First-principles data

PBEsol run on BaFe4Sb12 in Im-3 finished: cell volume V (Z = 2) = 754.9 Å³